DFT results

FePtPdNi (space group Pmmm); DFT-PBEsol; unit cell volume (Z = 1): 52.20 Å³; volume per atom: 13.05 Å³
CrSb₂O₆ (space group C2/c); r2SCAN+U; unit cell volume: 824.4 Å³; number of formula units Z: 8; volume per atom: 11.45 Å³
Li₂MoBr₆ (space group R3̄); r2SCAN+U+rVV10; unit cell volume (hexagonal axes, 27 atoms): 687.7 Å³
YScTi₂O₆ (space group P3̄m1); MACE-MPA-0 (machine-learned potential); unit cell volume: 123.0 Å³; number of atoms in the cell: 10; volume per atom: 12.29 Å³
MgSiF₆ (space group R3̄); r2SCAN+rVV10; unit cell volume (hexagonal axes, 24 atoms): 258.2 Å³
Al₃BC (space group P6₃cm); DFT-r2SCAN; unit cell volume (30 atoms): 360.6 Å³
Cs2KI3 (space group P-3m1); DFT-r2SCAN; unit cell volume: 323.2 Å³; number of atoms in the cell: 6
SrAg₅Ge₂ (space group Immm); DFT-r2SCAN; unit cell volume: 329.4 Å³; number of atoms in the cell: 16
LiHF₂ (space group R3̄m); SevenNet-l3i5 (machine-learned potential); unit cell volume (hexagonal axes): 106.8 Å³; number of formula units Z: 3
Ti₃Co (space group Immm); DFT-HSE06; unit cell volume: 117.6 Å³; number of formula units Z: 2; volume per atom: 14.70 Å³
SrCaMgAs₂ (space group Cmc2₁); optB88-vdW; unit cell volume (Z = 4): 531.0 Å³
KHfSe₂ (space group R3̄m); DFT-r2SCAN; unit cell volume (hexagonal axes): 299.6 Å³; number of formula units Z: 3
Na₂TeO₃ (space group P2₁/c); rev-vdW-DF2; unit cell volume: 346.8 Å³; number of formula units Z: 4
RbSnI3 (space group Pm-3m); PET-OMAD-S (machine-learned potential); unit cell volume (5 atoms): 228.0 Å³
HfCl₄ (space group P2/c); PBE+D3(BJ); unit cell volume (Z = 2): 272.8 Å³; volume per atom: 27.28 Å³
TlNdS₂ (space group R3̄m); DFT-r2SCAN; unit cell volume (hexagonal axes, Z = 3): 338.3 Å³; volume per atom: 28.19 Å³
zinc-blende BP (space group F4̄3m); DFT-PBE; unit cell volume: 94.16 Å³; number of atoms in the cell: 8
Pr₂NbSbO₈ (space group I4̄m2); DFT-r2SCAN; unit cell volume: 389.3 Å³; number of atoms in the cell: 24
La₃RuTe₂ (space group I4/mmm); r2SCAN+rVV10; unit cell volume: 379.7 Å³; number of formula units Z: 2
LiUO₂(BO₃) (space group P1̄); r2SCAN+rVV10; unit cell volume (Z = 2): 207.0 Å³; volume per atom: 12.94 Å³
Sc₂Ga₃Si₂ (space group C2/m); DFT-r2SCAN; unit cell volume: 237.9 Å³; number of formula units Z: 2
ordered Al₀.₂₅Ga₀.₇₅N (space group Pmm2); DFT (LDA); unit cell volume: 98.87 Å³; number of atoms in the cell: 8; volume per atom: 12.36 Å³
ordered In₀.₂₅Al₀.₇₅P₀.₇₅As₀.₂₅ (space group Pmm2); rev-vdW-DF2; unit cell volume: 181.8 Å³; number of atoms in the cell: 8; volume per atom: 22.73 Å³
Dy12Si12O41 (space group C2/m); DFT-r2SCAN; unit cell volume: 1706 Å³; number of atoms in the cell: 130; volume per atom: 13.12 Å³